Simulation summary

Positive charge carriers (holes) in CdHg₂S₃ (Cmc2₁) was studied in r2SCAN+SOC (remark: The undoped crystal's own electrons and holes change the coefficient by 10 μV/K or more up to 10¹⁸ per cm³ at 600 K and up to 10¹⁹ at 900 K, and the second set's often at heavier doping and lower temperature too. Those values, of which some even have their sign reversed, hang on the gap, and on giving electrons and holes the same relaxation time. r2SCAN usually makes a gap too narrow. HSE06 gives these bands a gap of 1.02 eV), where its Seebeck coefficient S at T = 600 K and doping concentration 1e+18 cm⁻³ equals 258 μV/K, its Seebeck coefficient S at T = 600 K and doping concentration 1e+19 cm⁻³ equals 449 μV/K, its Seebeck coefficient S at T = 600 K and doping concentration 1e+20 cm⁻³ equals 265 μV/K and its Seebeck coefficient S at T = 600 K and doping concentration 1e+21 cm⁻³ equals 107 μV/K.
Within HSE06+SOC, electron carriers in PtBaTeO₆ (P312) is found to have a Seebeck coefficient S at T = 600 K and doping concentration 1e+18 cm⁻³ of -694 μV/K, a Seebeck coefficient S at T = 600 K and doping concentration 1e+19 cm⁻³ of -496 μV/K, a Seebeck coefficient S at T = 600 K and doping concentration 1e+20 cm⁻³ of -306 μV/K and a Seebeck coefficient S at T = 600 K and doping concentration 1e+21 cm⁻³ of -148 μV/K.
Positive charge carriers (holes) in strontium tetraborate (Pmn2₁) was studied in r2SCAN+SOC (remark: The holes are so heavy that they may hop rather than move in bands, which the calculation assumes), where its Seebeck coefficient S at T = 600 K and doping concentration 1e+18 cm⁻³ equals 820 μV/K, its Seebeck coefficient S at T = 600 K and doping concentration 1e+19 cm⁻³ equals 622 μV/K, its Seebeck coefficient S at T = 600 K and doping concentration 1e+20 cm⁻³ equals 423 μV/K and its Seebeck coefficient S at T = 600 K and doping concentration 1e+21 cm⁻³ equals 225 μV/K.
Electrons in Hf2TlC (P63/mmc) was studied in r2SCAN+SOC (remark: The undoped crystal's own electrons and holes change the coefficient by 10 μV/K or more up to 10²¹ per cm³ at 300 K, up to 10²¹ at 600 K and up to 10²¹ at 900 K, and the second set's often at heavier doping and lower temperature too. Those values, of which some even have their sign reversed, hang on the overlap, and on giving electrons and holes the same relaxation time. r2SCAN can close a real gap. HSE06 gives these bands no gap), where its Seebeck coefficient S at T = 600 K and doping concentration 1e+18 cm⁻³ equals 12 μV/K, its Seebeck coefficient S at T = 600 K and doping concentration 1e+19 cm⁻³ equals 12 μV/K, its Seebeck coefficient S at T = 600 K and doping concentration 1e+20 cm⁻³ equals 12 μV/K and its Seebeck coefficient S at T = 600 K and doping concentration 1e+21 cm⁻³ equals 9 μV/K.
Within r2SCAN+SOC, positive charge carriers (holes) in AlNaP₂S₆ (Fdd2) is found to have a Seebeck coefficient S at T = 600 K and doping concentration 1e+18 cm⁻³ of 776 μV/K, a Seebeck coefficient S at T = 600 K and doping concentration 1e+19 cm⁻³ of 578 μV/K, a Seebeck coefficient S at T = 600 K and doping concentration 1e+20 cm⁻³ of 379 μV/K and a Seebeck coefficient S at T = 600 K and doping concentration 1e+21 cm⁻³ of 176 μV/K.
Within r2SCAN+SOC, positive charge carriers (holes) in LiNbO3-type ZnPbO₃ (remark: The undoped crystal's own electrons and holes change the coefficient by 10 μV/K or more up to 10¹⁹ per cm³ at 300 K, up to 10²⁰ at 600 K and up to 10²¹ at 900 K, and the second set's often at heavier doping and lower temperature too. Those values, of which some even have their sign reversed, hang on the gap, and on giving electrons and holes the same relaxation time. r2SCAN usually makes a gap too narrow. HSE06 gives these bands a gap of 1.19 eV) is found to have a Seebeck coefficient S at T = 600 K and doping concentration 1e+18 cm⁻³ of -149 μV/K, a Seebeck coefficient S at T = 600 K and doping concentration 1e+19 cm⁻³ of -101 μV/K, a Seebeck coefficient S at T = 600 K and doping concentration 1e+20 cm⁻³ of 328 μV/K and a Seebeck coefficient S at T = 600 K and doping concentration 1e+21 cm⁻³ of 224 μV/K.
Holes in CoPSe (P21/c) was studied in r2SCAN+SOC (remark: The undoped crystal's own electrons and holes change the coefficient by 10 μV/K or more up to 10¹⁹ per cm³ at 600 K and up to 10²⁰ at 900 K, and the second set's often at heavier doping and lower temperature too. Those values hang on the gap, and on giving electrons and holes the same relaxation time. r2SCAN usually makes a gap too narrow. HSE06 gives these bands a gap of 0.92 eV), where its Seebeck coefficient S at T = 600 K and doping concentration 1e+18 cm⁻³ equals 160 μV/K, its Seebeck coefficient S at T = 600 K and doping concentration 1e+19 cm⁻³ equals 253 μV/K, its Seebeck coefficient S at T = 600 K and doping concentration 1e+20 cm⁻³ equals 155 μV/K and its Seebeck coefficient S at T = 600 K and doping concentration 1e+21 cm⁻³ equals 43 μV/K.
Electron carriers in C₆H₁₈O₈P₂Zn (C2/c) was studied in HSE06+SOC, where its Seebeck coefficient S at T = 600 K and doping concentration 1e+18 cm⁻³ equals -620 μV/K, its Seebeck coefficient S at T = 600 K and doping concentration 1e+19 cm⁻³ equals -421 μV/K, its Seebeck coefficient S at T = 600 K and doping concentration 1e+20 cm⁻³ equals -225 μV/K and its Seebeck coefficient S at T = 600 K and doping concentration 1e+21 cm⁻³ equals -49 μV/K.